crystal  symmetry  theory  remark  result
Y2Ir5B4  Cmmm  r2SCAN meta-GGA  -  total spin moment 0.00 μB per formula unit
La6Co5TeO18  P21/c  r2SCAN+U  the magnetic order is undecided  magnetic moment per formula unit 9.0 μB
SrYCu10  Pmmm  r2SCAN meta-GGA  -  total magnetic moment per formula unit 0.00 μB
Bi3Sb  Im-3m  r2SCAN+rVV10  -  net moment per formula unit 0.00 μB
MnNiGe  P-62m  r2SCAN meta-GGA  -  magnetic moment 3.53 μB/formula unit
Nb6Mo3Mn  P21/m  r2SCAN meta-GGA  -  net moment per formula unit 0.00 μB
Ag2CuAsTe4  I-4  r2SCAN+rVV10  -  magnetic moment 0.00 μB per formula unit
RbAuO  Pnma  r2SCAN+rVV10  -  magnetic moment 0.00 μB/formula unit
Ag3Ni3CrO8  R-3m  PBE+U  another spin order may be lower  total spin moment 5.00 μB per formula unit
SiS2-type BeI2  -  r2SCAN+rVV10  -  total spin moment 0.00 μB/formula unit
Ta2O5  C2/m  HSE06+D3  -  total magnetic moment per formula unit 0.00 μB
CoFe3O6  C2  r2SCAN+U  -  magnetic moment 0.00 μB per formula unit